Computed values

| Formula | Symmetry | Functional | Heat of formation [eV per atom] | measured |
|---|---|---|---|---|
| chromium sesquiselenide | C2/m, No. 12 | r2SCAN meta-GGA | -0.78 | Cr2Se3 (phase not stated): formation enthalpy -268 kJ/mol, or -0.556 eV/atom (derived from transport rate data, chemical transport rates) |